Computed values

DFT-r2SCAN run on Ba4PdZn3 in Pmm2 finished: Ba 5p orbital occupancy per atom = 6.0, centre of gravity of the occupied Ba 5p states with respect to the Fermi energy = -14.35 eV, Pd 4d orbital occupancy per atom = 9.7, centre of gravity of the occupied Pd 4d states with respect to the Fermi energy = -2.82 eV, Zn 3d orbital occupancy per atom = 10, centre of gravity of the occupied Zn 3d states with respect to the Fermi energy = -7.32 eV
DFT-r2SCAN run on Pd3AuBi2Sb6 in R-3 finished: Bi 6p orbital occupancy per atom = 3.1, centre of gravity of the occupied Bi 6p states with respect to the Fermi energy = -2.88 eV, Sb 5s orbital occupancy per atom = 1.8, centre of gravity of the occupied Sb 5s states with respect to the Fermi energy = -9.40 eV, Sb 5p orbital occupancy per atom = 3.3, centre of gravity of the occupied Sb 5p states with respect to the Fermi energy = -3.23 eV
DFT-r2SCAN run on La3In3AlGe2 in P-62m finished: In 5p orbital occupancy per atom = 1.9, centre of gravity of the occupied In 5p states with respect to the Fermi energy = -3.21 eV, Al 3p orbital occupancy per atom = 2.0, centre of gravity of the occupied Al 3p states with respect to the Fermi energy = -3.55 eV, Ge 4s orbital occupancy per atom = 1.4, centre of gravity of the occupied Ge 4s states with respect to the Fermi energy = -8.55 eV
r2SCAN+rVV10 run on CsMg4AsP2 in P4/mmm finished: Cs 5p orbital occupancy per atom = 6.0, barycentre of the filled part of the Cs 5p band referenced to the valence band edge Ev = -8.29 eV, As 4s orbital occupancy per atom = 1.8, barycentre of the filled part of the As 4s band referenced to the valence band edge Ev = -10.52 eV, As 4p orbital occupancy per atom = 5.1, barycentre of the filled part of the As 4p band referenced to the valence band edge Ev = -2.47 eV
DFT-r2SCAN run on LaYAgZn in F-43m finished: Ag 4d orbital occupancy per atom = 9.7, centre of gravity of the occupied Ag 4d states with respect to the Fermi energy = -5.15 eV, Zn 3d orbital occupancy per atom = 9.9, centre of gravity of the occupied Zn 3d states with respect to the Fermi energy = -7.19 eV
DFT-r2SCAN run on WPt5 in P-62m finished: W 5d orbital occupancy per atom = 4.7, centre of gravity of the occupied W 5d states with respect to the Fermi energy = -3.69 eV, Pt 5d orbital occupancy per atom = 8.9, centre of gravity of the occupied Pt 5d states with respect to the Fermi energy = -3.84 eV
DFT-r2SCAN run on Ca3H5Br in Cmcm finished: H 1s orbital occupancy per atom = 1.7, barycentre of the filled part of the H 1s band referenced to the valence band edge Ev = -2.42 eV, Br 4p orbital occupancy per atom = 5.7, barycentre of the filled part of the Br 4p band referenced to the valence band edge Ev = -4.05 eV
DFT-r2SCAN run on Sc4BiSe2 in Cmcm finished: Sc 3d orbital occupancy per atom = 2.0, centre of gravity of the occupied Sc 3d states with respect to the Fermi energy = -2.22 eV, Bi 6s orbital occupancy per atom = 1.7, centre of gravity of the occupied Bi 6s states with respect to the Fermi energy = -11.60 eV, Bi 6p orbital occupancy per atom = 4.0, centre of gravity of the occupied Bi 6p states with respect to the Fermi energy = -3.10 eV
DFT-r2SCAN run on YAgTe2O8 in I-4 finished: Ag 4d orbital occupancy per atom = 9.9, barycentre of the filled part of the Ag 4d band referenced to the valence band edge Ev = -0.88 eV, Y 4d orbital occupancy per atom = 1.1, barycentre of the filled part of the Y 4d band referenced to the valence band edge Ev = -4.45 eV, Te 5s orbital occupancy per atom = 0.7, barycentre of the filled part of the Te 5s band referenced to the valence band edge Ev = -10.06 eV
DFT-r2SCAN run on La4CoSnSb in Cmcm finished: Sb 5p orbital occupancy per atom = 3.9, centre of gravity of the occupied Sb 5p states with respect to the Fermi energy = -2.41 eV
r2SCAN+rVV10 run on C10H8MnN14 in P-1 finished: Mn 3d orbital occupancy per atom = 5.2, barycentre of the filled part of the Mn 3d band referenced to the valence band edge Ev = -2.09 eV, C 2p orbital occupancy per atom = 2.5, barycentre of the filled part of the C 2p band referenced to the valence band edge Ev = -6.27 eV, N 2p orbital occupancy per atom = 3.1, barycentre of the filled part of the N 2p band referenced to the valence band edge Ev = -6.09 eV
r2SCAN+U+rVV10 run on TlNiBr3 in Pnma finished: Tl 6s orbital occupancy per atom = 1.9, barycentre of the filled part of the Tl 6s band referenced to the valence band edge Ev = -3.74 eV, Tl 6p orbital occupancy per atom = 0.9, Ni 3d orbital occupancy per atom = 8.3, barycentre of the filled part of the Ni 3d band referenced to the valence band edge Ev = -4.08 eV, Br 4p orbital occupancy per atom = 5.4
r2SCAN+rVV10 run on Rb2SiCl5F in I4mm finished: F 2p orbital occupancy per atom = 5.6, barycentre of the filled part of the F 2p band referenced to the valence band edge Ev = -4.17 eV
r2SCAN+rVV10 run on Rb4Co2S5 in P-1 finished: Rb 4p orbital occupancy per atom = 6.0, barycentre of the filled part of the Rb 4p band referenced to the valence band edge Ev = -10.87 eV, Co 3d orbital occupancy per atom = 7.4, barycentre of the filled part of the Co 3d band referenced to the valence band edge Ev = -3.04 eV, S 3p orbital occupancy per atom = 5.0, barycentre of the filled part of the S 3p band referenced to the valence band edge Ev = -2.23 eV
r2SCAN+rVV10 run on C8H7CoNO5 in P-1 finished: N 2p orbital occupancy per atom = 4.0, barycentre of the filled part of the N 2p band referenced to the valence band edge Ev = -6.54 eV, H 1s orbital occupancy per atom = 0.5, barycentre of the filled part of the H 1s band referenced to the valence band edge Ev = -7.28 eV, Co 3d orbital occupancy per atom = 7.2, barycentre of the filled part of the Co 3d band referenced to the valence band edge Ev = -1.78 eV
r2SCAN+U+rVV10 run on CsAgMn2I8 in R-3 finished: I 5p orbital occupancy per atom = 5.4, centre of gravity of the occupied I 5p states with respect to the Fermi energy = -1.71 eV
DFT-r2SCAN run on LaScPt2Ga in I-4m2 finished: La 5d orbital occupancy per atom = 2.0, centre of gravity of the occupied La 5d states with respect to the Fermi energy = -2.73 eV, La 4f orbital occupancy per atom = 0.2, centre of gravity of the occupied La 4f states with respect to the Fermi energy = -2.24 eV, Sc 3d orbital occupancy per atom = 1.8, centre of gravity of the occupied Sc 3d states with respect to the Fermi energy = -2.63 eV
r2SCAN+rVV10 run on PrSmNBr3 in C2/m finished: Br 4p orbital occupancy per atom = 5.3, barycentre of the filled part of the Br 4p band referenced to the valence band edge Ev = -2.66 eV
DFT-r2SCAN run on TlPaGeO5 in C2/c finished: O 2p orbital occupancy per atom = 4.8, barycentre of the filled part of the O 2p band referenced to the valence band edge Ev = -2.57 eV
DFT-r2SCAN run on DyPtAl in Pnma finished: Dy 5d orbital occupancy per atom = 2.1, centre of gravity of the occupied Dy 5d states with respect to the Fermi energy = -2.92 eV, Pt 5d orbital occupancy per atom = 9.0, centre of gravity of the occupied Pt 5d states with respect to the Fermi energy = -4.05 eV, Al 3p orbital occupancy per atom = 2.3, centre of gravity of the occupied Al 3p states with respect to the Fermi energy = -3.18 eV
r2SCAN+U run on CoPO4 in P2_1/c finished: Co 3d orbital occupancy per atom = 6.8, barycentre of the filled part of the Co 3d band referenced to the valence band edge Ev = -4.47 eV, P 3p orbital occupancy per atom = 1.0, barycentre of the filled part of the P 3p band referenced to the valence band edge Ev = -5.09 eV, O 2p orbital occupancy per atom = 5.0, barycentre of the filled part of the O 2p band referenced to the valence band edge Ev = -2.89 eV
r2SCAN+rVV10 run on Ba2Au2Bi in Immm finished: Ba 5p orbital occupancy per atom = 6.0, centre of gravity of the occupied Ba 5p states with respect to the Fermi energy = -14.23 eV, Au 5d orbital occupancy per atom = 9.8, centre of gravity of the occupied Au 5d states with respect to the Fermi energy = -4.65 eV, Bi 6s orbital occupancy per atom = 1.9, centre of gravity of the occupied Bi 6s states with respect to the Fermi energy = -10.86 eV
r2SCAN+rVV10 run on Bi2ScS4Br in C2/m finished: Br 4p orbital occupancy per atom = 5.5, barycentre of the filled part of the Br 4p band referenced to the valence band edge Ev = -1.62 eV
DFT-r2SCAN run on MgGaAs in C2 finished: Ga 4s orbital occupancy per atom = 1.2, barycentre of the filled part of the Ga 4s band referenced to the valence band edge Ev = -6.56 eV, Ga 4p orbital occupancy per atom = 2.0, As 4s orbital occupancy per atom = 1.7, barycentre of the filled part of the As 4s band referenced to the valence band edge Ev = -11.18 eV, As 4p orbital occupancy per atom = 4.4
DFT-r2SCAN run on CsNbO(SO4)2 in Pnma finished: Cs 5p orbital occupancy per atom = 6.0, barycentre of the filled part of the Cs 5p band referenced to the valence band edge Ev = -5.14 eV, Nb 4d orbital occupancy per atom = 2.6, barycentre of the filled part of the Nb 4d band referenced to the valence band edge Ev = -3.63 eV, S 3p orbital occupancy per atom = 1.2, barycentre of the filled part of the S 3p band referenced to the valence band edge Ev = -6.05 eV
DFT-r2SCAN run on AgCrTaS4 in Imma finished: Ag 4d orbital occupancy per atom = 9.7, centre of gravity of the occupied Ag 4d states with respect to the Fermi energy = -4.46 eV, Cr 3d orbital occupancy per atom = 4.7, centre of gravity of the occupied Cr 3d states with respect to the Fermi energy = -3.00 eV, Ta 5d orbital occupancy per atom = 3.6, S 3p orbital occupancy per atom = 4.7
DFT-r2SCAN run on AcBi2O4At in P4/mmm finished: Ac 5f orbital occupancy per atom = 0.4, barycentre of the filled part of the Ac 5f band referenced to the valence band edge Ev = -2.73 eV, O 2p orbital occupancy per atom = 4.8, barycentre of the filled part of the O 2p band referenced to the valence band edge Ev = -2.72 eV, At 6p orbital occupancy per atom = 5.4, barycentre of the filled part of the At 6p band referenced to the valence band edge Ev = -1.47 eV
DFT-r2SCAN run on SrPt2CuAl in I-4m2 finished: Pt 5d orbital occupancy per atom = 9.3, centre of gravity of the occupied Pt 5d states with respect to the Fermi energy = -3.40 eV, Cu 3d orbital occupancy per atom = 9.8, centre of gravity of the occupied Cu 3d states with respect to the Fermi energy = -2.55 eV, Al 3p orbital occupancy per atom = 2.2, centre of gravity of the occupied Al 3p states with respect to the Fermi energy = -3.77 eV
DFT-r2SCAN run on La6Rh2IrN in R3 finished: Ir 5d orbital occupancy per atom = 8.0, centre of gravity of the occupied Ir 5d states with respect to the Fermi energy = -2.64 eV, N 2p orbital occupancy per atom = 4.0, centre of gravity of the occupied N 2p states with respect to the Fermi energy = -2.77 eV
r2SCAN+rVV10 run on Cs2TaSeBr5 in I4mm finished: Cs 5p orbital occupancy per atom = 6.0, barycentre of the filled part of the Cs 5p band referenced to the valence band edge Ev = -6.99 eV, Ta 5d orbital occupancy per atom = 3.5, Se 4p orbital occupancy per atom = 4.5, barycentre of the filled part of the Se 4p band referenced to the valence band edge Ev = -1.10 eV, Br 4p orbital occupancy per atom = 5.4
r2SCAN+U run on Na3VSiO4(BO3) in P2_1/m finished: V 3d orbital occupancy per atom = 2.9, barycentre of the filled part of the V 3d band referenced to the valence band edge Ev = -3.51 eV, Si 3p orbital occupancy per atom = 0.9, barycentre of the filled part of the Si 3p band referenced to the valence band edge Ev = -5.15 eV, B 2p orbital occupancy per atom = 1.1, barycentre of the filled part of the B 2p band referenced to the valence band edge Ev = -4.72 eV
r2SCAN+rVV10 run on Dy6CoTe2 in P-62m finished: Dy 5d orbital occupancy per atom = 2.2, centre of gravity of the occupied Dy 5d states with respect to the Fermi energy = -1.72 eV, Co 3d orbital occupancy per atom = 7.9, centre of gravity of the occupied Co 3d states with respect to the Fermi energy = -1.80 eV, Te 5s orbital occupancy per atom = 1.6, centre of gravity of the occupied Te 5s states with respect to the Fermi energy = -12.60 eV